Calculated properties

tetragonal Mg3Ag5 in #115; r2SCAN; volume of the unit cell (Z = 1) 142.3 Å³